| crystal | space group | theory | result |
|---|---|---|---|
| rhombohedral Co-Fe compound CoFe | R-3m, No. 166 | MACE-MPA-0 (machine-learned potential) | unit cell volume (hexagonal axes, 6 atoms) 69.49 Å³ |
| CsCu4TeSe2 | P4/nmm | r2SCAN meta-GGA | unit cell volume 353.8 Å³; number of atoms in the cell 16 |
| Ge2HfTiO6 | P4/mmm | MACE-MPA-0 (machine-learned potential) | unit cell volume 129.5 Å³; number of atoms in the cell 10 |
| MnZn | Pm-3m | CHGNet 0.3.0 (machine-learned potential) | unit cell volume 27.94 Å³; number of atoms in the cell 2 |